| compound | symmetry | functional | result |
|---|---|---|---|
| LiSrAsS3 | P21/c | r2SCAN shifted to the HSE06 gap | refractive index at 589 nm in a direction 43° from the a axis 2.30; principal refractive index at 589 nm (axis inclined 46° to c) 2.47; refractive index at 589 nm for light polarized along b 2.51 |
| C13H9N3O6S2 | P-1 | r2SCAN+rVV10 shifted to the HSE06 gap | refractive index n for 589 nm light polarised nearly normal to the b–c plane 1.82; principal refractive index at 589 nm (45° from b) 2.13; principal refractive index at 589 nm (axis inclined 38° to c) 2.24 |
| ordered Mg0.75Zn0.25O | P4/mmm, no. 123 | r2SCAN shifted to the HSE06 gap | ordinary refractive index at 589 nm 1.81; RI at 589 nm (along c) 1.80 |
| Yb(H2PO2)3 | C2/m, no. 12 | r2SCAN+rVV10 shifted to the HSE06 gap | refractive index at 589 nm in a direction 10° from the a axis 1.53; refractive index at 589 nm nearly normal to the ab plane 1.56; refractive index at 589 nm for light polarized along b 1.57 |
| Na3IO4 | Pmn21, no. 31 | r2SCAN shifted to the HSE06 gap | na(589 nm) 2.01; refractive index at 589 nm for light polarized along b 1.85; RI at 589 nm (along c) 1.84 |
| C19H19NO | Cc, no. 9 | r2SCAN+rVV10 shifted to the HSE06 gap | refractive index at 589 nm in a direction 27° from the a axis 1.69; principal refractive index at 589 nm (axis inclined 20° to c) 1.80; refractive index at 589 nm for light polarized along b 1.86 |
| Cd3AsCl3 | Pnma, no. 62 | r2SCAN+rVV10 shifted to the HSE06 gap | na(589 nm) 2.28; refractive index at 589 nm for light polarized along b 2.31; RI at 589 nm (along c) 2.33 |
| C16H11N5S2 | P-1 | r2SCAN+rVV10 shifted to the HSE06 gap | principal refractive index at 589 nm (38° from b) 1.67; refractive index at 589 nm in a direction 48° from the a axis 2.21; principal refractive index at 589 nm (axis inclined 17° to c) 2.50 |